First-principles data

* TbCd₂ (space group P6/mmm, #191): r2SCAN magnetic moment at the terbium sites with 4f moments omitted 0.10 Bohr magnetons
* YPS (space group Pnma, #62), sulfur-site bromine (Br_S), site 4c at 0.49 0.25 0.69, in the growth that favours it most: r²SCAN with HSE06 band edges defect formation energy at mid-gap 0.15 eV
* BiSiSe₃ (space group R3̄, #148), bismuth monovacancy (V_Bi), in the growth that favours it most: r²SCAN+rVV10 with HSE06 band edges (remark: further charges may be stable) defect formation energy at mid-gap 0.73 eV
* NaAg2VS3Se (space group Cm): r2SCAN incompressibility 14 GPa
* LaScIn₂N₄ (space group C2/m, #12), on the lattice of YScIn2N4: HSE06 calculated band gap 2.61 eV
* BaZnPF (space group P4/nmm, #129), phosphorus-site carbon (C_P), in the growth that favours it most: r²SCAN with HSE06 band edges (remark: further charges may be stable) charge-state 0 formation energy (EF at the VB maximum) 2.89 eV, charge-state -1 formation energy (EF at the VB maximum) 3.53 eV
* MoFeNiPt (space group I4̄m2, #119): r2SCAN total magnetic moment per atom 0.61 μB per atom
* FeZrBr₇ (space group Pc, #7): r²SCAN+U+rVV10 n-type DOS effective mass 14 m0, effective DOS Nc (T = 300 K) 1.3e+21 cm^-3, energy separation to the next conduction band of the same spin 0.00 eV, hole effective mass 15 m0, DOS effective mass m*_DOS (holes) 12 m0, valence band effective density of states Nv at room temperature 9.8e+20 cm^-3
* Fe₃Co (space group Immm, #71): MEAM (force field) lowest Γ-point phonon frequency excluding acoustic modes (imaginary reported as negative) 81.81 cm⁻¹
* post-perovskite CaRhO₃: r2SCAN electric field gradient Vzz at Ca 0.65 ×10²¹ V/m², asymmetry parameter η of the Ca EFG tensor 0.63, absolute value of eQV_zz/h at the calcium nucleus 0.639 MHz, highest-frequency Ca NQR line 0.131 MHz, electric field gradient Vzz at Rh -5.34 ×10²¹ V/m², asymmetry parameter η of the Rh EFG tensor 0.16
* Pm₆US₁₂ (space group R3̄, #148): HSE06 (remark: 4f levels left out) calculated Eg^dir 2.04 eV, bandgap calculated with spin–orbit coupling (SOC) 1.84 eV, calculated minimum direct band gap with spin-orbit coupling 1.86 eV
* Ba2Sr2BiSbO (space group I4mm): r²SCAN+rVV10 mean force-constant self-term for Ba 53 N/m, mean force-constant self-term for Sr 82 N/m, mean force-constant self-term for Bi 63 N/m, mean force-constant self-term for Sb 66 N/m, mean force-constant self-term for O 69 N/m
* InTa₃Se₆ (space group P6₃/mcm, #193): r²SCAN+rVV10 D(EF) 0.49 per eV per atom
* MnRu₃ (space group P6₃/mmc, #194): r²SCAN+DMFT at 600 K with a fixed double counting magnetic-ion contribution to the states at the poorer edge of the DMFT gap (0 if there is no gap or a wide band sets it) 0.00 %, DMFT lasting moment m averaged over the Mn sites 0.75 Bohr magnetons
* K₂Pb(OH)₆ (space group R3̄, #148), holes: HSE06 + SOC maximum PF/τ at room temperature 24 ×10¹⁰ W/(m K² s), maximum PF/τ at 600 K 28 ×10¹⁰ W/(m K² s), maximum PF/τ at 900 K 28 ×10¹⁰ W/(m K² s)
* Ca₂ZnNAs (100) (space group P2₁/m, #11), 6.3 Å film: r2SCAN surface energy σ 0.78 J/m^2